Computed values

compound  space group  functional  remark  bulk elastic modulus [GPa]  measured
ScYZn2  P4/mmm  DFT (PBEsol)  -  74  -
CuGe2PdSr  I-4m2  DFT (PBEsol)  -  85  -
AgGa2In3S4Se4  P-4  DFT (PBEsol)  -  34  -
Cu3K3Mo2S7  P2_1  r2SCAN meta-GGA  -  21  -
MnIr7  Fm-3m  DFT (PBEsol)  not the ground state  345  -
Ba6BiSb2P  P21/c  r2SCAN+rVV10  -  25  -
PbO2 (lead dioxide)  Pa-3  r2SCAN meta-GGA  -  86  PbO2 (rutile type, P42/mnm): bulk modulus = 175 GPa
marcasite FeS2  Pnnm  r2SCAN meta-GGA  -  155  bulk modulus = 146.5 GPa (marcasite, 298 K, DAC XRD compression)
FePd4Pt4  I4/mmm  PET-OMat-S (machine-learned potential)  -  160  -
F8SnSr2  C2/m  r2SCAN meta-GGA  -  60  -
Rb10Se4S  I4/m  r2SCAN+rVV10  -  17  -
NiPt3Se8  R-3m  r2SCAN+rVV10  -  42  -